Computed values

crystal  symmetry  case  measured  method  remark  result
intermetallic Zr₂Cd  I4/mmm, no. 139  -  -  DFT (r2SCAN)  -  isochoric heat capacity (50 K) 30.0 J/(mol K); isochoric heat capacity (100 K) 56.7 J/(mol K); isochoric heat capacity (200 K) 69.6 J/(mol K); isochoric heat capacity (298 K) 72.3 J/(mol K); isochoric heat capacity (600 K) 74.1 J/(mol K); isochoric heat capacity (1000 K) 74.7 J/(mol K)
intermetallic URuGa  P6̄2m, no. 189  -  -  DFT (r2SCAN)  -  isochoric heat capacity (50 K) 33.6 J/(mol K); isochoric heat capacity (100 K) 57.3 J/(mol K); isochoric heat capacity (200 K) 69.6 J/(mol K); isochoric heat capacity (298 K) 72.3 J/(mol K); isochoric heat capacity (600 K) 74.1 J/(mol K); isochoric heat capacity (1000 K) 74.7 J/(mol K)
scandium gallium bismuth oxide Sc₄GaBiO  Cmcm, no. 63  -  -  DFT (r2SCAN)  -  energy above hull 88 meV/atom; cohesive energy 4.78 eV/atom; states at Fermi level 0.57 per eV per atom; unenhanced Sommerfeld coefficient 9.38 mJ/(mol K²); density 5.68 g/cm³; formation energy with spin-orbit coupling -1.331 eV/atom
HfNi4Cu  F-43m  -  -  DFT (r2SCAN)  -  energy above hull 0.0 meV/atom; cohesive energy 5.16 eV/atom; states at Fermi level 0.59 per eV per atom; unenhanced Sommerfeld coefficient 8.40 mJ/(mol K²); density 10.82 g/cm³; formation energy with spin-orbit coupling -0.347 eV/atom
Mg₃BaSi₄O₁₂  C2, no. 5  temperature: 300  -  self-consistent phonons (a learned potential corrected by r2SCAN, on DFT's structure as the potential relaxed it when warm)  -  vibrational free energy at 300 K by SCPH in a potential corrected to r2SCAN 67.5 meV per atom; vibrational entropy at 300 K by SCPH in a potential corrected to r2SCAN 302 J/(mol K); temperature from which it is stable by SCPH in a potential corrected to r2SCAN 0.0 K; anharmonicity σ, without zero-point motion, at 300 K by SCPH in a potential corrected to r2SCAN 0.18
rhodium ruthenium telluride RhRuTe₆  P1̄, no. 2  -  -  r2SCAN+rVV10  -  energy above hull 93 meV/atom; cohesive energy 3.69 eV/atom; states at Fermi level 0.47 per eV per atom; unenhanced Sommerfeld coefficient 8.80 mJ/(mol K²); density 8.01 g/cm³; formation energy with spin-orbit coupling -0.248 eV/atom
CuAu14Ga  Amm2  -  -  DFT (r2SCAN)  -  energy above hull 26 meV/atom; cohesive energy 3.43 eV/atom; states at Fermi level 0.30 per eV per atom; unenhanced Sommerfeld coefficient 11.4 mJ/(mol K²); density 17.53 g/cm³; formation energy with spin-orbit coupling -0.015 eV/atom
niobium manganese gallium carbide NbMnGaC  P6̄m2, no. 187  lattice fixed to that of VMnGaC  -  PBEsol+DMFT  -  electronic heat capacity coefficient γ 18.864 mJ/(mol K²)
intermetallic RhAuAl₂  Amm2, no. 38  -  -  DFT (r2SCAN)  -  energy above hull 84 meV/atom; cohesive energy 4.72 eV/atom; states at Fermi level 0.35 per eV per atom; unenhanced Sommerfeld coefficient 3.28 mJ/(mol K²); density 9.59 g/cm³; formation energy with spin-orbit coupling -0.713 eV/atom
Al₂SSe₂  Imm2, no. 44  -  -  PET-OMAD-S (machine-learned potential)  -  lowest optical phonon at the zone centre (negative if imaginary) 72.10 cm⁻¹; mean linear thermal expansion coefficient at 300 K 17.98 10⁻⁶/K; mean Grüneisen parameter at 300 K 0.946; heat capacity at constant pressure at 300 K 112.00 J/(mol K); entropy at 298.15 K 149.70 J/(mol K)
intermetallic La₁₁Ni₄Al₉  Cmmm, no. 65  -  -  DFT (r2SCAN)  -  energy above hull 53 meV/atom; cohesive energy 4.34 eV/atom; states at Fermi level 0.59 per eV per atom; unenhanced Sommerfeld coefficient 33.6 mJ/(mol K²); density 5.59 g/cm³
intermetallic SrPdCuGa  R3m, no. 160  -  -  DFT (r2SCAN)  -  energy above hull 30 meV/atom; cohesive energy 3.67 eV/atom; states at Fermi level 0.45 per eV per atom; unenhanced Sommerfeld coefficient 4.24 mJ/(mol K²); density 6.28 g/cm³
cobalt palladium zirconium oxide CoPd₂ZrO₆  C2/m, no. 12  -  -  PET-OMat, harmonic, at constant volume, on a structure that the potential relaxed and DFT didn't  -  harmonic heat capacity at 298 K by a learned potential 196 J/(mol K)
gallium ruthenium oxide Ga₂RuO₆  Pbcn, no. 60  -  -  PET-OMat, harmonic, at constant volume, on a structure that the potential relaxed and DFT didn't  -  harmonic heat capacity at 298 K by a learned potential 171.9 J/(mol K)
intermetallic Y₃Ag₂Au  P3̄m1, no. 164  -  -  DFT (r2SCAN)  -  energy above hull 4 meV/atom; cohesive energy 4.12 eV/atom; states at Fermi level 0.59 per eV per atom; unenhanced Sommerfeld coefficient 8.34 mJ/(mol K²); density 8.01 g/cm³; formation energy with spin-orbit coupling -0.545 eV/atom
cesium mercury zinc fluoride CsHgZnF₆  Imma, no. 74  -  -  DFT (r2SCAN)  -  energy above hull 18 meV/atom; cohesive energy 3.01 eV/atom; states at Fermi level 0.28 per eV per atom; unenhanced Sommerfeld coefficient 5.85 mJ/(mol K²); density 5.40 g/cm³; formation energy with spin-orbit coupling -2.136 eV/atom
V₂HfSiC₄  P3m1, no. 156  under 8 GPa  -  PBEsol+DMFT  -  electronic heat capacity coefficient γ 9.864 mJ/(mol K²)
intermetallic Ti₂Ga  Immm, no. 71  -  -  PBEsol+DMFT  -  electronic heat capacity coefficient γ 5.094 mJ/(mol K²)
intermetallic HfTa₂Nb  Immm, no. 71  -  -  DFT (r2SCAN)  -  energy above hull 74 meV/atom; cohesive energy 7.11 eV/atom; states at Fermi level 1.40 per eV per atom; unenhanced Sommerfeld coefficient 13.20 mJ/(mol K²); density 13.88 g/cm³; formation energy with spin-orbit coupling 0.065 eV/atom
intermetallic NbPt₂  Immm, no. 71  -  -  PBEsol+DMFT  -  electronic heat capacity coefficient γ 3.981 mJ/(mol K²)
Al₂Pt₂CoMnTi₂  P4̄m2, no. 115  -  -  DFT (r2SCAN)  -  energy above hull 28 meV/atom; cohesive energy 5.27 eV/atom; states at Fermi level 0.15 per eV per atom; unenhanced Sommerfeld coefficient 2.72 mJ/(mol K²); density 9.84 g/cm³; formation energy with spin-orbit coupling -0.788 eV/atom
intermetallic CaYRh₂  Cmmm, no. 65  -  -  PBEsol+DMFT  -  electronic heat capacity coefficient γ 3.680 mJ/(mol K²)
praseodymium silicide Pr₃Si₂  P4/mbm, no. 127  -  density 6.044 g/cm³ (X-ray)  DFT (r2SCAN)  -  energy above hull 0.0 meV/atom; states at Fermi level 0.70 per eV per atom; unenhanced Sommerfeld coefficient 8.20 mJ/(mol K²); density 5.84 g/cm³; net moment without 4f moments 0.75 μB per formula unit
amorphous Fe-Co-P (19 at.% Co and 15 at.% P, balance Fe)  -  -  -  DFT (r2SCAN)  a learned potential made the glass  vibrational entropy at 300 K 3.49 k_B per atom; zero-point energy 38.7 meV/atom
hafnium nickel gallium nitride Hf₄NiGaN₂  P6̄m2, no. 187  -  -  PBEsol+DMFT  -  electronic heat capacity coefficient γ 12.760 mJ/(mol K²)
zircon-type HoAsO₄  -  -  -  DFT (r2SCAN)  -  isochoric heat capacity (50 K) 18.0 J/(mol K); isochoric heat capacity (100 K) 49.8 J/(mol K); isochoric heat capacity (200 K) 88.8 J/(mol K); isochoric heat capacity (298 K) 109.8 J/(mol K); isochoric heat capacity (600 K) 135.6 J/(mol K); isochoric heat capacity (1000 K) 144.0 J/(mol K)
intermetallic Pt₂NiAl₄  R3̄m, no. 166  -  -  PBEsol+DMFT  -  electronic heat capacity coefficient γ 7.371 mJ/(mol K²)
intermetallic Ti₂V₂Rh  I4/mmm, no. 139  -  -  DFT (r2SCAN)  -  energy above hull 0.0 meV/atom; cohesive energy 5.24 eV/atom; states at Fermi level 0.84 per eV per atom; unenhanced Sommerfeld coefficient 9.85 mJ/(mol K²); density 6.86 g/cm³
AlSbO₄  P2/c, no. 13  -  -  r2SCAN, quasi-harmonic to first order, at constant pressure, with the electrons' part, if any  -  heat capacity at constant pressure at 300 K by r2SCAN 102.6 J/(mol K)
intermetallic CoAl₂  Fddd, no. 70  -  -  DFT (r2SCAN)  -  energy above hull 95 meV/atom; cohesive energy 4.31 eV/atom; states at Fermi level 0.50 per eV per atom; unenhanced Sommerfeld coefficient 3.57 mJ/(mol K²); density 4.62 g/cm³
lanthanum palladium silver phosphide La₂Pd₃AgP₄  P4̄m2, no. 115  -  -  DFT (r2SCAN)  -  energy above hull 63 meV/atom; cohesive energy 4.62 eV/atom; states at Fermi level 0.27 per eV per atom; unenhanced Sommerfeld coefficient 6.4 mJ/(mol K²); density 7.45 g/cm³
gold aluminum sulfide AuAlS₂  R3̄m, no. 166  -  -  DFT (r2SCAN)  -  lowest optical phonon at the zone centre (negative if imaginary) 91.69 cm⁻¹; mean linear thermal expansion coefficient at 300 K 7.027 10⁻⁶/K; thermal expansion coefficient across the c axis at 300 K 8.399 10⁻⁶/K; thermal expansion coefficient along the c axis at 300 K 4.284 10⁻⁶/K; mean Grüneisen parameter at 300 K 0.890; heat capacity at constant pressure at 300 K 87.40 J/(mol K)